{"compound": "Cl2Cs6S", "space_group": "Pnnm", "method": "r2SCAN+rVV10", "Cl NQCC (absolute value) [MHz]": 0.419, "frequency of the uppermost Cl NQR line [MHz]": 0.213}
{"compound": "Al3In2NSb4", "space_group": "R3m", "method": "r2SCAN meta-GGA", "V/N [A^3/atom]": 27.7}
{"compound": "MgPt2Sc3", "space_group": "Pmc21", "method": "r2SCAN meta-GGA", "3d-projected electron count per Sc site in the occupied bands": 1.9, "occupied Sc 3d band center relative to the Fermi level [eV]": -2.04, "5d-projected electron count per Pt site in the occupied bands": 9.0, "occupied Pt 5d band center relative to the Fermi level [eV]": -3.69}
{"compound": "Ga3PSe3", "space_group": "Pmn21", "system": "temperature: 600 K", "method": "r2SCAN meta-GGA", "κL,a [W/(m K)]": 5.4, "lattice thermal conductivity along the b axis [W/(m K)]": 2.0, "lattice thermal conductivity along the c axis [W/(m K)]": 2.6}
{"compound": "Y3Ge2S", "space_group": "Immm", "method": "r2SCAN meta-GGA", "ρλ along the worst axis [×10⁻¹⁶ Ω m²]": 33.1}
{"compound": "Ba2GeSe5Tl2", "space_group": "P21", "method": "r2SCAN meta-GGA", "theoretical electronic band gap [eV]": 1.58}
{"compound": "F9K3Mg2Pd", "space_group": "P-3m1", "method": "r2SCAN meta-GGA", "hole effective mass in the ab plane [m_0]": 5.1}
{"compound": "wurtzite-stannite Cu2ZnGeS4", "space_group": "Pmn21", "method": "SCAN", "theoretical electronic band gap [eV]": 0.89, "expt.": "band gap = 2.04 eV (orthorhombic)"}
{"compound": "Ba2MoO6Sr", "space_group": "C2/m", "method": "r2SCAN meta-GGA", "barium electric field gradient (Vzz) [×10²¹ V/m²]": -6.18, "EFG asymmetry parameter η at the Ba site": 0.81, "Ba NQCC (absolute value) [MHz]": 35.2, "frequency of the uppermost Ba NQR line [MHz]": 19.5, "strontium electric field gradient (Vzz) [×10²¹ V/m²]": -2.78, "EFG asymmetry parameter η at the Sr site": 0.52}
{"compound": "F2SSr2", "space_group": "P-3m1", "method": "GLLB-SC", "electron effective mass [m_0]": 0.75}
{"compound": "BeS2Zn", "space_group": "R3m", "method": "r2SCAN meta-GGA", "E_hull [meV/atom]": 51, "crystal binding energy relative to isolated atoms [eV per atom]": 3.85, "mass per unit volume [g cm⁻³]": 3.39}
{"compound": "AlPS4 (aluminum thiophosphate)", "space_group": "P-42c", "system": "substitutional As impurity at the S site", "method": "HSE06 hybrid DFT", "transition level ε(+/0) measured from the VBM [eV]": 1.00, "donor ionization energy (+/0) [eV]": 2.73, "acceptor ionization energy (0/-) [eV]": 2.16, "transition level ε(0/-) measured down from the CBM [eV]": 1.56}
{"compound": "ClLuTe", "space_group": "Pmmn", "method": "r2SCAN+rVV10", "mean Bader effective charge QB of Lu [e]": 1.93, "mean Bader effective charge QB of Te [e]": -1.18, "mean Bader effective charge QB of Cl [e]": -0.74}
{"compound": "C10H16O10Zn", "space_group": "P-1", "system": "electrons", "method": "HSE06 + spin-orbit coupling", "peak relaxation-time-normalized power factor at 300 K [×10¹⁰ W/(m K² s)]": 7.3, "peak relaxation-time-normalized power factor at 600 K [×10¹⁰ W/(m K² s)]": 13, "peak relaxation-time-normalized power factor at 900 K [×10¹⁰ W/(m K² s)]": 16}
{"compound": "Bi2O5Sr2", "space_group": "P21/m", "method": "r2SCAN meta-GGA", "average on-site harmonic force constant for strontium [N/m]": 111, "average on-site harmonic force constant for bismuth [N/m]": 322, "average on-site harmonic force constant for oxygen [N/m]": 148}
{"compound": "RhClI2", "space_group": "C2/m", "system": "sheet, 1 layer", "method": "rVV10", "energy of cleavage [J/m^2]": 0.29}
{"compound": "CsCrCl3 (cesium chromium trichloride)", "space_group": "C2/c", "method": "r2SCAN+U+rVV10", "5p-projected electron count per Cs site in the occupied bands": 6.0, "normalized first moment of the occupied Cs 5p projected density of states about the VBM [eV]": -8.13, "3d-projected electron count per Cr site in the occupied bands": 4.6, "normalized first moment of the occupied Cr 3d projected density of states about the VBM [eV]": -2.06, "3p-projected electron count per Cl site in the occupied bands": 5.6, "normalized first moment of the occupied Cl 3p projected density of states about the VBM [eV]": -3.71}
{"compound": "Ca3Mo2O7", "space_group": "Cc", "system": "at 300 K", "method": "r2SCAN+U", "frequency at 50% cumulative lattice thermal conductivity [cm⁻¹]": 71, "frequency at 90% cumulative lattice thermal conductivity [cm⁻¹]": 196}
{"compound": "InGaN (In fraction 0.1875)/AlGaN (Al fraction 0.375) interface, strained to GaN (0001)", "method": "HSE06 + spin-orbit coupling", "electron barrier from In0.1875Ga0.8125N into Al0.375Ga0.625N [eV]": 0.946, "theoretical band gap Eg of In0.1875Ga0.8125N [eV]": 2.39, "theoretical band gap Eg of Al0.375Ga0.625N [eV]": 3.88}
{"compound": "Au2CY6", "space_group": "P21/c", "method": "r2SCAN meta-GGA", "ρλ along the worst axis [×10⁻¹⁶ Ω m²]": 39.9}
{"compound": "AuBa2In4Zn3", "space_group": "P-4m2", "method": "r2SCAN meta-GGA", "L* (CIELAB colour)": 80, "color coordinate a*": 2, "b* value": 2, "CIE 1976 a,b chroma": 3}
{"compound": "Al4O9Sr3", "space_group": "P-1", "system": "(0 1 0) slab, top layer Sr, then O, from the bulk band edges", "method": "r2SCAN meta-GGA", "valence band maximum below the vacuum level [eV]": 4.94}
{"compound": "IrMg4RuSn2", "space_group": "P-6m2", "method": "r2SCAN meta-GGA", "ruthenium electric field gradient (Vzz) [×10²¹ V/m²]": -3.07, "EFG asymmetry parameter η at the Ru site": 0.00, "Ru NQCC (absolute value) [MHz]": 34.1, "frequency of the uppermost Ru NQR line [MHz]": 10.2}
{"compound": "BiCoIrO6", "space_group": "P42nm", "system": "temperature: 600 K", "method": "r2SCAN+U", "phonon thermal conductivity [W/(m K)]": 4.8, "monoisotopic lattice thermal conductivity [W/(m K)]": 4.8, "lattice thermal conductivity κL for 100 nm grains [W/(m K)]": 3.5, "lattice thermal diffusivity [mm²/s]": 1.5, "CV [MJ/(m³ K)]": 3.27, "specific-heat-weighted anharmonic phonon linewidth in percent of frequency": 3.1}
{"compound": "AgCoZr4", "space_group": "P4/mmm", "system": "(1 1 0) slab", "method": "r2SCAN meta-GGA", "work function φ [eV]": 3.72}
{"compound": "AgCdInSe3", "space_group": "Cm", "system": "substitutional Na impurity at the Cd site, 1 of 6 replaced", "method": "DFT (PBEsol)", "theoretical energy of the lowest unoccupied state relative to the highest occupied state [eV]": 0.000}
{"compound": "Rb2KMnF6", "space_group": "I4/m", "method": "r2SCAN+U", "net magnetization [T]": 0.27}
{"compound": "Ba4NpS6", "space_group": "R-3c", "method": "r2SCAN+rVV10", "E_hull [meV/atom]": 0.0, "crystal binding energy relative to isolated atoms [eV per atom]": 5.26, "mass per unit volume [g cm⁻³]": 5.00, "formation energy per atom including spin-orbit coupling [eV per atom]": -2.325}
{"compound": "ordered PbSe0.75Te0.25", "system": "sheet", "method": "DFT-LDA", "remark": "doubtful", "electron affinity χ [eV]": 3.63}
{"compound": "Al3Ni2Y", "space_group": "P6/mmm", "method": "r2SCAN meta-GGA", "Eliashberg coupling constant λ": 0.23, "percentage of the electron-phonon coupling constant λ from the three lowest branches [%]": 13, "SC transition temperature (Tc) [K]": 0.00, "superconducting critical temperature Tc (anisotropic calculation) [K]": 0.00, "Sommerfeld constant γ including the electron-phonon factor (1 + λ) [mJ/(K² mol of formula units)]": 6.8, "DOS at EF summed over both spin channels [per eV per atom]": 0.39}
{"compound": "La6Ge3SeS2", "space_group": "C2/m", "method": "r2SCAN+rVV10", "selenium electric field gradient (Vzz) [×10²¹ V/m²]": -3.10, "EFG asymmetry parameter η at the Se site": 0.27, "sulfur electric field gradient (Vzz) [×10²¹ V/m²]": -1.35, "EFG asymmetry parameter η at the S site": 0.12, "S NQCC (absolute value) [MHz]": 2.27, "frequency of the uppermost S NQR line [MHz]": 1.14}
{"compound": "ordered Hf2In0.5Ga0.5", "space_group": "C2/m", "system": "using the Ti4InGa cell parameters", "method": "r2SCAN meta-GGA", "mean nearest-neighbour distance [angstrom]": 2.771, "⟨dNN⟩ (Hf site, 12-fold coordination) [angstrom]": 2.928}